First-principles data

[PET-OMat-S+D3(BJ) (machine-learned potential)] In5ScN6 [P31m]: cell volume V = 186.1 Å³, number of atoms in the cell = 12, volume per atom = 15.51 Å³
[SevenNet-l3i5+D3(BJ) (machine-learned potential)] TeSbI [P21/m]: cell volume V (6 atoms) = 214.2 Å³, volume per atom = 35.69 Å³
[SCAN] FeCo2Pt [C2/m]: cell volume V (Z = 2) = 100.4 Å³
[DFT-r2SCAN] TiMnCoPt [Pmmm] (remark: doubtful: it relaxed to a cell whose proportions differ from the given one's by over 8%): cell volume V = 55.63 Å³, number of formula units Z = 1, volume per atom = 13.91 Å³